Simulation summary

compound	symmetry	method	result
Y2ScCrS6	#14	r2SCAN	field gradient Vzz (Cr) 1.91 ×10²¹ V/m²; field gradient's asymmetry (Cr) 0.54; quadrupole coupling size (Cr) 6.91 MHz; highest NQR line (Cr) 3.62 MHz
La3Ga	#11	r2SCAN	field gradient Vzz (Ga) -4.10 ×10²¹ V/m²; field gradient's asymmetry (Ga) 0.49; quadrupole coupling size (Ga) 17.0 MHz; highest NQR line (Ga) 8.81 MHz
Tl2Ag2ThS4	#12	r2SCAN+rVV10	field gradient Vzz (Tl) -5.12 ×10²¹ V/m²; field gradient's asymmetry (Tl) 0.04; field gradient Vzz (Ag) 0.89 ×10²¹ V/m²; field gradient's asymmetry (Ag) 0.18; field gradient Vzz (Th) 17.8 ×10²¹ V/m²; field gradient's asymmetry (Th) 0.55
Y2MgIr4Ge3	P-4m2	r2SCAN	field gradient Vzz (Y) 3.39 ×10²¹ V/m²; field gradient's asymmetry (Y) 0.06; field gradient Vzz (Mg) -0.59 ×10²¹ V/m²; field gradient's asymmetry (Mg) 0.00; quadrupole coupling size (Mg) 2.85 MHz; highest NQR line (Mg) 0.854 MHz
MgCoBO4	#62	r2SCAN+U	field gradient Vzz (Mg) 1.22 ×10²¹ V/m²; field gradient's asymmetry (Mg) 0.14; quadrupole coupling size (Mg) 5.87 MHz; highest NQR line (Mg) 1.75 MHz; field gradient Vzz (Co) 5.12 ×10²¹ V/m²; field gradient's asymmetry (Co) 0.52
Gd6NiCl10	#2	r2SCAN+rVV10	field gradient Vzz (Ni) 1.80 ×10²¹ V/m²; field gradient's asymmetry (Ni) 0.38; quadrupole coupling size (Ni) 7.06 MHz; highest NQR line (Ni) 3.62 MHz
Pb2Zr3S8	C2/m	r2SCAN+rVV10	field gradient Vzz (Pb) 9.69 ×10²¹ V/m²; field gradient's asymmetry (Pb) 0.95
C7H6N4S	P-1	r2SCAN+rVV10	field gradient Vzz (S) 21.1 ×10²¹ V/m²; field gradient's asymmetry (S) 0.38; quadrupole coupling size (S) 35.4 MHz; highest NQR line (S) 18.1 MHz
tetragonal MnFeAs	P4/nmm	r2SCAN	field gradient Vzz (As) -2.96 ×10²¹ V/m²; field gradient's asymmetry (As) 0.00; quadrupole coupling size (As) 22.3 MHz; highest NQR line (As) 11.1 MHz
Sc2Ni2Pd	P4/mbm	r2SCAN	field gradient Vzz (Sc) 2.04 ×10²¹ V/m²; field gradient's asymmetry (Sc) 0.72; quadrupole coupling size (Sc) 10.8 MHz; highest NQR line (Sc) 2.19 MHz; field gradient Vzz (Ni) 5.90 ×10²¹ V/m²; field gradient's asymmetry (Ni) 0.26
La3RuAl3Sn2	P-62m	r2SCAN	field gradient Vzz (Sn) -18.3 ×10²¹ V/m²; field gradient's asymmetry (Sn) 0.00
LaRhZn	#62	r2SCAN	field gradient Vzz (La) 4.10 ×10²¹ V/m²; field gradient's asymmetry (La) 0.67; quadrupole coupling size (La) 20.4 MHz; highest NQR line (La) 4.17 MHz; field gradient Vzz (Rh) -9.49 ×10²¹ V/m²; field gradient's asymmetry (Rh) 0.71
Ba2SrOsO6	#87	r2SCAN	field gradient Vzz (Ba) -5.91 ×10²¹ V/m²; field gradient's asymmetry (Ba) 0.00; quadrupole coupling size (Ba) 33.7 MHz; highest NQR line (Ba) 16.9 MHz; field gradient Vzz (Sr) -0.85 ×10²¹ V/m²; field gradient's asymmetry (Sr) 0.00
TlAcUO6	P-31c	r2SCAN	field gradient Vzz (Tl) 10.2 ×10²¹ V/m²; field gradient's asymmetry (Tl) 0.00; field gradient Vzz (Ac) -10.3 ×10²¹ V/m²; field gradient's asymmetry (Ac) 0.00; field gradient Vzz (U) 2.95 ×10²¹ V/m²; field gradient's asymmetry (U) 0.00
AgFeP2O7	#14	r2SCAN+U	field gradient Vzz (Ag) -7.57 ×10²¹ V/m²; field gradient's asymmetry (Ag) 0.25; field gradient Vzz (Fe) 0.85 ×10²¹ V/m²; field gradient's asymmetry (Fe) 0.89
Mg2NiAs2	P63/mmc	r2SCAN	field gradient Vzz (Mg) 0.48 ×10²¹ V/m²; field gradient's asymmetry (Mg) 0.00; quadrupole coupling size (Mg) 2.32 MHz; highest NQR line (Mg) 0.697 MHz; field gradient Vzz (Ni) 5.18 ×10²¹ V/m²; field gradient's asymmetry (Ni) 0.00
ScZr2Al6	P6/mmm	r2SCAN	field gradient Vzz (Sc) -3.39 ×10²¹ V/m²; field gradient's asymmetry (Sc) 0.00; quadrupole coupling size (Sc) 18.0 MHz; highest NQR line (Sc) 3.87 MHz; field gradient Vzz (Zr) -9.06 ×10²¹ V/m²; field gradient's asymmetry (Zr) 0.00
Ti5Mo	#123	r2SCAN	field gradient Vzz (Mo) 3.93 ×10²¹ V/m²; field gradient's asymmetry (Mo) 0.00; quadrupole coupling size (Mo) 2.09 MHz; highest NQR line (Mo) 0.628 MHz
CaSc2Au4Al	#166	r2SCAN	field gradient Vzz (Ca) -1.68 ×10²¹ V/m²; field gradient's asymmetry (Ca) 0.00; quadrupole coupling size (Ca) 1.65 MHz; highest NQR line (Ca) 0.354 MHz; field gradient Vzz (Sc) 3.49 ×10²¹ V/m²; field gradient's asymmetry (Sc) 0.00
ScZrGa3	#63	r2SCAN	field gradient Vzz (Sc) -1.59 ×10²¹ V/m²; field gradient's asymmetry (Sc) 0.35; quadrupole coupling size (Sc) 8.44 MHz; highest NQR line (Sc) 1.79 MHz; field gradient Vzz (Zr) -5.20 ×10²¹ V/m²; field gradient's asymmetry (Zr) 0.38
MnNi5Rh2	Pbam	r2SCAN	field gradient Vzz (Mn) 1.01 ×10²¹ V/m²; field gradient's asymmetry (Mn) 0.56; quadrupole coupling size (Mn) 8.08 MHz; highest NQR line (Mn) 2.30 MHz; field gradient Vzz (Rh) -1.46 ×10²¹ V/m²; field gradient's asymmetry (Rh) 0.41
La4Ni2InB6	#166	r2SCAN	field gradient Vzz (Ni) -3.64 ×10²¹ V/m²; field gradient's asymmetry (Ni) 0.00; quadrupole coupling size (Ni) 14.2 MHz; highest NQR line (Ni) 7.12 MHz; field gradient Vzz (In) 8.19 ×10²¹ V/m²; field gradient's asymmetry (In) 0.00
PbNi6Mn2Te3O18	#176	r2SCAN+U	field gradient Vzz (Mn) -3.86 ×10²¹ V/m²; field gradient's asymmetry (Mn) 0.00; quadrupole coupling size (Mn) 30.8 MHz; highest NQR line (Mn) 9.24 MHz; field gradient Vzz (Te) 2.03 ×10²¹ V/m²; field gradient's asymmetry (Te) 0.18
Cs2Ag2TiS4	P42/mcm	r2SCAN+rVV10	field gradient Vzz (Cs) -2.94 ×10²¹ V/m²; field gradient's asymmetry (Cs) 0.53; quadrupole coupling size (Cs) 0.244 MHz; highest NQR line (Cs) 0.051 MHz; field gradient Vzz (Ag) -4.76 ×10²¹ V/m²; field gradient's asymmetry (Ag) 0.38